C4H7Cl3O (P21/c, no. 14); r2SCAN+rVV10 shifted to the HSE06 gap; refractive index extrapolated to infinite wavelength 1.61; optical permittivity ε_opt 2.58; real refractive index (589 nm) 1.62; long-wavelength birefringence 0.162; double refraction for 589 nm light 0.172; Abbe number (νd) 57
K3Nb2AsSe11 (Cc, no. 9); r2SCAN+rVV10 shifted to the HSE06 gap; refractive index extrapolated to infinite wavelength 2.79; optical permittivity ε_opt 7.78; real refractive index (589 nm) 3.37; long-wavelength birefringence 0.385; double refraction for 589 nm light 0.513; direct absorption onset at α = 1 μm⁻¹ 2.01 eV
V2MoO8 (Cmm2, no. 35); r2SCAN+rVV10 shifted to the HSE06 gap; refractive index extrapolated to infinite wavelength 2.38; optical permittivity ε_opt 5.68; real refractive index (589 nm) 2.54; long-wavelength birefringence 0.175; double refraction for 589 nm light 0.273; direct absorption onset at α = 1 μm⁻¹ 3.05 eV
Bi3TiNbO9 (P21, no. 4); r2SCAN shifted to the HSE06 gap; refractive index extrapolated to infinite wavelength 2.36; optical permittivity ε_opt 5.58; real refractive index (589 nm) 2.45; long-wavelength birefringence 0.050; double refraction for 589 nm light 0.059; Abbe number (νd) 23